Simulation summary

Bi2PbCaAs2O12 (C2) was studied in DFT (LDA) (remark: doubtful: it includes the strain energy of another functional's geometry), where its enthalpy of mixing ΔH_mix from the P312 end members CaBiAsO6 and PbBiAsO6 equals 6.152 meV atom⁻¹.